Calculated properties

When spinel Co3Se4 is calculated with r2SCAN meta-GGA, the Pugh's ductility index (B/G) is 1.81, the longitudinal elastic wave velocity (vl) is 4.86 km s⁻¹, the sound velocity vT (shear mode) is 2.74 km s⁻¹, the average acoustic velocity is 3.05 km s⁻¹, the θ_Debye is 348 K and the minimum lattice thermal conductivity κ_min is 0.85 W/(m K). When rhombohedral BaNb2O3(AsO4)2 (space group R-3m) is calculated with r2SCAN meta-GGA, the Pugh's ductility index (B/G) is 1.68, the longitudinal elastic wave velocity (vl) is 5.79 km s⁻¹, the sound velocity vT (shear mode) is 3.33 km s⁻¹, the average acoustic velocity is 3.70 km s⁻¹, the θ_Debye is 441 K and the minimum lattice thermal conductivity κ_min is 1.1 W/(m K). As measured, LaPd2As2 (I4/mmm) has a Debye temperature of 261 K (ThCr2Si2 type, collapsed tetragonal, calorimetric). We ran r2SCAN meta-GGA on tetragonal LaPd2As2 (space group I4/mmm) (remark: metallic, and in good metals electrons carry most of the heat) and found that its Pugh's ductility index (B/G) is 2.75, its longitudinal elastic wave velocity (vl) is 4.43 km s⁻¹, its sound velocity vT (shear mode) is 2.19 km s⁻¹, its average acoustic velocity is 2.46 km s⁻¹, its θ_Debye is 272 K and its minimum lattice thermal conductivity κ_min is 0.68 W/(m K). When cubic YAgAuAl (space group F-43m) is calculated with r2SCAN meta-GGA (remark: metallic, and in good metals electrons carry most of the heat), the Pugh's ductility index (B/G) is 7.29, the longitudinal elastic wave velocity (vl) is 3.68 km s⁻¹, the sound velocity vT (shear mode) is 1.25 km s⁻¹, the average acoustic velocity is 1.42 km s⁻¹, the θ_Debye is 157 K and the minimum lattice thermal conductivity κ_min is 0.47 W/(m K). We ran r2SCAN meta-GGA on orthorhombic CaNbO3 and found that its Pugh's ductility index (B/G) is 2.19, its longitudinal elastic wave velocity (vl) is 7.66 km s⁻¹, its sound velocity vT (shear mode) is 4.08 km s⁻¹, its average acoustic velocity is 4.56 km s⁻¹, its θ_Debye is 589 K and its minimum lattice thermal conductivity κ_min is 1.7 W/(m K). When tetragonal YPt3Ga4 (space group P4/mmm) is calculated with r2SCAN meta-GGA (remark: metallic, and in good metals electrons carry most of the heat), the Pugh's ductility index (B/G) is 5.74, the longitudinal elastic wave velocity (vl) is 3.90 km s⁻¹, the sound velocity vT (shear mode) is 1.47 km s⁻¹, the average acoustic velocity is 1.66 km s⁻¹, the θ_Debye is 188 K and the minimum lattice thermal conductivity κ_min is 0.55 W/(m K). We ran r2SCAN meta-GGA on monoclinic La3Pd4In2 (space group C2/m) (remark: metallic, and in good metals electrons carry most of the heat) and found that its Pugh's ductility index (B/G) is 3.41, its longitudinal elastic wave velocity (vl) is 3.61 km s⁻¹, its sound velocity vT (shear mode) is 1.66 km s⁻¹, its average acoustic velocity is 1.87 km s⁻¹, its θ_Debye is 193 K and its minimum lattice thermal conductivity κ_min is 0.46 W/(m K). We ran r2SCAN meta-GGA on Ti2Fe2Rh2InGa (space group P-4m2) (remark: metallic, and in good metals electrons carry most of the heat) and found that its Pugh's ductility index (B/G) is 2.46, its longitudinal elastic wave velocity (vl) is 5.35 km s⁻¹, its sound velocity vT (shear mode) is 2.75 km s⁻¹, its average acoustic velocity is 3.08 km s⁻¹, its θ_Debye is 376 K and its minimum lattice thermal conductivity κ_min is 1.0 W/(m K). We ran r2SCAN meta-GGA on monoclinic FeIrAs4 (space group P2/m) (remark: metallic, and in good metals electrons carry most of the heat) and found that its Pugh's ductility index (B/G) is 1.38, its longitudinal elastic wave velocity (vl) is 5.60 km s⁻¹, its sound velocity vT (shear mode) is 3.40 km s⁻¹, its average acoustic velocity is 3.76 km s⁻¹, its θ_Debye is 440 K and its minimum lattice thermal conductivity κ_min is 1.1 W/(m K). We ran r2SCAN meta-GGA on V5Mo4Pd (space group P4/mmm) (remark: metallic, and in good metals electrons carry most of the heat) and found that its Pugh's ductility index (B/G) is 3.26, its longitudinal elastic wave velocity (vl) is 6.00 km s⁻¹, its sound velocity vT (shear mode) is 2.80 km s⁻¹, its average acoustic velocity is 3.15 km s⁻¹, its θ_Debye is 386 K and its minimum lattice thermal conductivity κ_min is 1.1 W/(m K). We ran r2SCAN+rVV10 on Ca2IrAl (space group R3m) (remark: metallic, and in good metals electrons carry most of the heat) and found that its Pugh's ductility index (B/G) is 2.96, its longitudinal elastic wave velocity (vl) is 3.38 km s⁻¹, its sound velocity vT (shear mode) is 1.63 km s⁻¹, its average acoustic velocity is 1.83 km s⁻¹, its θ_Debye is 179 K and its minimum lattice thermal conductivity κ_min is 0.40 W/(m K). When tetragonal ordered Ba0.5Ca0.5F2 (space group P4/mmm) is calculated with r2SCAN meta-GGA, the Pugh's ductility index (B/G) is 2.34, the longitudinal elastic wave velocity (vl) is 5.14 km s⁻¹, the sound velocity vT (shear mode) is 2.68 km s⁻¹, the average acoustic velocity is 3.00 km s⁻¹, the θ_Debye is 351 K and the minimum lattice thermal conductivity κ_min is 0.90 W/(m K). When orthorhombic La6Ga2Sn (space group Immm) is calculated with r2SCAN meta-GGA (remark: metallic, and in good metals electrons carry most of the heat), the Pugh's ductility index (B/G) is 2.60, the longitudinal elastic wave velocity (vl) is 3.00 km s⁻¹, the sound velocity vT (shear mode) is 1.51 km s⁻¹, the average acoustic velocity is 1.70 km s⁻¹, the θ_Debye is 158 K and the minimum lattice thermal conductivity κ_min is 0.33 W/(m K). We ran r2SCAN meta-GGA on tetragonal Ni8In2As (space group P4/mmm) (remark: metallic, and in good metals electrons carry most of the heat) and found that its Pugh's ductility index (B/G) is 2.73, its longitudinal elastic wave velocity (vl) is 5.30 km s⁻¹, its sound velocity vT (shear mode) is 2.63 km s⁻¹, its average acoustic velocity is 2.95 km s⁻¹, its θ_Debye is 376 K and its minimum lattice thermal conductivity κ_min is 1.1 W/(m K). When Gd2OS2 (space group P21/c) is calculated with r2SCAN meta-GGA, the Pugh's ductility index (B/G) is 2.11, the longitudinal elastic wave velocity (vl) is 4.81 km s⁻¹, the sound velocity vT (shear mode) is 2.59 km s⁻¹, the average acoustic velocity is 2.89 km s⁻¹, the θ_Debye is 317 K and the minimum lattice thermal conductivity κ_min is 0.75 W/(m K). When monoclinic Ba3P14 (space group P21/c) is calculated with r2SCAN meta-GGA, the Pugh's ductility index (B/G) is 1.74, the longitudinal elastic wave velocity (vl) is 3.57 km s⁻¹, the sound velocity vT (shear mode) is 2.04 km s⁻¹, the average acoustic velocity is 2.26 km s⁻¹, the θ_Debye is 228 K and the minimum lattice thermal conductivity κ_min is 0.49 W/(m K). We ran r2SCAN+U on trigonal Ba3BiFe2O8 (space group P-3m1) and found that its Pugh's ductility index (B/G) is 2.27, its longitudinal elastic wave velocity (vl) is 4.73 km s⁻¹, its sound velocity vT (shear mode) is 2.49 km s⁻¹, its average acoustic velocity is 2.79 km s⁻¹, its θ_Debye is 325 K and its minimum lattice thermal conductivity κ_min is 0.83 W/(m K). We ran r2SCAN meta-GGA on monoclinic Y6GeSi2S3 (space group C2/m) (remark: metallic, and in good metals electrons carry most of the heat) and found that its Pugh's ductility index (B/G) is 1.59, its longitudinal elastic wave velocity (vl) is 5.54 km s⁻¹, its sound velocity vT (shear mode) is 3.24 km s⁻¹, its average acoustic velocity is 3.59 km s⁻¹, its θ_Debye is 374 K and its minimum lattice thermal conductivity κ_min is 0.82 W/(m K). We ran r2SCAN meta-GGA on orthorhombic Sr2AgHfS5 (space group Cmc21) (remark: metallic, and in good metals electrons carry most of the heat) and found that its Pugh's ductility index (B/G) is 2.13, its longitudinal elastic wave velocity (vl) is 4.09 km s⁻¹, its sound velocity vT (shear mode) is 2.20 km s⁻¹, its average acoustic velocity is 2.45 km s⁻¹, its θ_Debye is 256 K and its minimum lattice thermal conductivity κ_min is 0.58 W/(m K). When trigonal FeGeIrO6 (space group P-31c) is calculated with r2SCAN+U, the Pugh's ductility index (B/G) is 2.16, the longitudinal elastic wave velocity (vl) is 6.57 km s⁻¹, the sound velocity vT (shear mode) is 3.52 km s⁻¹, the average acoustic velocity is 3.93 km s⁻¹, the θ_Debye is 539 K and the minimum lattice thermal conductivity κ_min is 1.6 W/(m K). We ran r2SCAN meta-GGA on cubic Y4Rh7As6 (space group Im-3m) (remark: metallic, and in good metals electrons carry most of the heat) and found that its Pugh's ductility index (B/G) is 2.31, its longitudinal elastic wave velocity (vl) is 5.19 km s⁻¹, its sound velocity vT (shear mode) is 2.72 km s⁻¹, its average acoustic velocity is 3.04 km s⁻¹, its θ_Debye is 351 K and its minimum lattice thermal conductivity κ_min is 0.89 W/(m K). We ran r2SCAN meta-GGA on YbCu2 (space group P63/mmc) (remark: metallic, and in good metals electrons carry most of the heat) and found that its Pugh's ductility index (B/G) is 2.45, its longitudinal elastic wave velocity (vl) is 3.59 km s⁻¹, its sound velocity vT (shear mode) is 1.85 km s⁻¹, its average acoustic velocity is 2.07 km s⁻¹, its θ_Debye is 243 K and its minimum lattice thermal conductivity κ_min is 0.63 W/(m K). When hexagonal Ta5Al3B (space group P63/mcm) is calculated with r2SCAN meta-GGA (remark: metallic, and in good metals electrons carry most of the heat), the Pugh's ductility index (B/G) is 1.41, the longitudinal elastic wave velocity (vl) is 5.67 km s⁻¹, the sound velocity vT (shear mode) is 3.42 km s⁻¹, the average acoustic velocity is 3.79 km s⁻¹, the θ_Debye is 451 K and the minimum lattice thermal conductivity κ_min is 1.1 W/(m K). When Ti4CuO2 (space group Cmcm) is calculated with r2SCAN meta-GGA (remark: metallic, and in good metals electrons carry most of the heat), the Pugh's ductility index (B/G) is 2.01, the longitudinal elastic wave velocity (vl) is 7.51 km s⁻¹, the sound velocity vT (shear mode) is 4.11 km s⁻¹, the average acoustic velocity is 4.58 km s⁻¹, the θ_Debye is 596 K and the minimum lattice thermal conductivity κ_min is 1.7 W/(m K).